Computed values

Crystal  Symmetry  System  Theory  Remark  Result
M-O4TaTb  -  Ta self-interstitial, in the growth that favours it most  r²SCAN with HSE06 band edges  further charges may be stable  formation energy with Fermi level at valence band top (charge +5) -12.62 eV; formation energy with Fermi level at valence band top (charge +4) -9.61 eV; formation energy with Fermi level at valence band top (charge +3) -6.64 eV; formation energy with Fermi level at valence band top (charge +2) -3.03 eV; formation energy with Fermi level at valence band top (charge 0) 4.99 eV
skutterudite As3Ir  -  interstitial H, in the growth that favours it most  r²SCAN with HSE06 band edges  -  formation energy with Fermi level at valence band top (charge +1) 1.89 eV; formation energy with Fermi level at valence band top (charge 0) 1.75 eV; formation energy with Fermi level at valence band top (charge -1) 2.40 eV
ferroelectric orthorhombic HfO2  -  Hf vacancy defect, in the growth that favours it most  r²SCAN with HSE06 band edges  -  formation energy with Fermi level at valence band top (charge +3) 4.62 eV; formation energy with Fermi level at valence band top (charge +1) 5.92 eV; formation energy with Fermi level at valence band top (charge 0) 7.13 eV; formation energy with Fermi level at valence band top (charge -1) 8.47 eV; formation energy with Fermi level at valence band top (charge -2) 10.13 eV; formation energy with Fermi level at valence band top (charge -3) 11.78 eV
CaCN2  R-3m  interstitial N, in the growth that favours it most  r²SCAN with HSE06 band edges  -  formation energy with Fermi level at valence band top (charge +1) 3.10 eV; formation energy with Fermi level at valence band top (charge 0) 5.01 eV; formation energy with Fermi level at valence band top (charge -1) 7.01 eV; formation energy with Fermi level at valence band top (charge -2) 10.16 eV; formation energy with Fermi level at valence band top (charge -3) 14.49 eV
As4CdIn4Se  R3m  Se-on-As antisite, site 3a at 0 0 0.05, in the growth that favours it most  r²SCAN+rVV10 with HSE06 band edges  Its formation energy is below zero at every Fermi level, so either the crystal takes up this defect in bulk, or a competing phase that would limit it isn't listed  formation energy with Fermi level at valence band top (charge +1) -0.71 eV; formation energy with Fermi level at valence band top (charge 0) -0.28 eV
potassium titanium oxide (K2TiO3)  Cmcm  Cr-on-Ti substitution, in the growth that favours it most  r²SCAN with HSE06 band edges  -  formation energy with Fermi level at valence band top (charge +2) -2.87 eV; formation energy with Fermi level at valence band top (charge +1) -2.35 eV; formation energy with Fermi level at valence band top (charge 0) 0.21 eV; formation energy with Fermi level at valence band top (charge -1) 4.21 eV
hafnium iodide (HfI4)  C2/c  Al-on-Hf substitution, in the growth that favours it most  r²SCAN+rVV10 with HSE06 band edges  -  formation energy with Fermi level at valence band top (charge +1) 2.29 eV; formation energy with Fermi level at valence band top (charge 0) 2.45 eV; formation energy with Fermi level at valence band top (charge -1) 3.33 eV
ordered InAs0.5P0.5  I-42d  As vacancy defect, in the growth that favours it most  r²SCAN+rVV10 with HSE06 band edges  further charges may be stable  formation energy with Fermi level at valence band top (charge +3) 1.49 eV; formation energy with Fermi level at valence band top (charge +2) 1.64 eV; formation energy with Fermi level at valence band top (charge +1) 1.43 eV; formation energy with Fermi level at valence band top (charge 0) 2.26 eV; formation energy with Fermi level at valence band top (charge -1) 2.94 eV; formation energy with Fermi level at valence band top (charge -2) 4.42 eV
barium scandium aluminum oxide (Ba6Sc2Al4O15)  P2/c  interstitial H, in the growth that favours it most  r²SCAN with HSE06 band edges  further charges may be stable  formation energy with Fermi level at valence band top (charge +1) -2.05 eV; formation energy with Fermi level at valence band top (charge -1) 4.67 eV
chalcopyrite BCuSe2  -  Cu self-interstitial, in the growth that favours it most  r²SCAN with HSE06 band edges  -  formation energy with Fermi level at valence band top (charge +1) 1.55 eV; formation energy with Fermi level at valence band top (charge 0) 3.51 eV; formation energy with Fermi level at valence band top (charge -1) 5.13 eV; formation energy with Fermi level at valence band top (charge -2) 7.39 eV; formation energy with Fermi level at valence band top (charge -3) 10.29 eV
FNTh  R-3m  N vacancy defect, in the growth that favours it most  r²SCAN with HSE06 band edges  -  formation energy with Fermi level at valence band top (charge +3) -4.23 eV; formation energy with Fermi level at valence band top (charge +2) -3.33 eV; formation energy with Fermi level at valence band top (charge +1) -1.53 eV
SnTe  Pnma  interstitial H, in the growth that favours it most  r²SCAN+rVV10 with HSE06 band edges  further charges may be stable  formation energy with Fermi level at valence band top (charge +1) 1.41 eV; formation energy with Fermi level at valence band top (charge -1) 2.16 eV
S3Sb2  C2/m  Sb-on-S antisite, site 4i at 0.13 0 1.07, in the growth that favours it most  r²SCAN+rVV10 with HSE06 band edges  further charges may be stable  formation energy with Fermi level at valence band top (charge +1) 0.05 eV; formation energy with Fermi level at valence band top (charge 0) 0.97 eV; formation energy with Fermi level at valence band top (charge -1) 1.69 eV
Ba2Bi2O7  Imma  interstitial H, in equilibrium with the phases into which the crystal would decompose  r²SCAN with HSE06 band edges  -  formation energy with Fermi level at valence band top (charge +1) -1.23 eV
silver gallium telluride (AgGaTe2)  I-42d  F-on-Te substitution, in the growth that favours it most  r²SCAN+rVV10 with HSE06 band edges  -  formation energy with Fermi level at valence band top (charge +1) 1.44 eV; formation energy with Fermi level at valence band top (charge 0) 2.28 eV; formation energy with Fermi level at valence band top (charge -1) 2.63 eV
CaMgO6Si2  C2/c  Mn-on-Mg substitution, in the growth that favours it most  r²SCAN with HSE06 band edges  further charges may be stable; Its formation energy is below zero at every Fermi level, so either the crystal takes up this defect in bulk, or a competing phase that would limit it isn't listed  formation energy with Fermi level at valence band top (charge +2) -3.48 eV; formation energy with Fermi level at valence band top (charge +1) -2.87 eV; formation energy with Fermi level at valence band top (charge 0) -0.34 eV; formation energy with Fermi level at valence band top (charge -1) 6.47 eV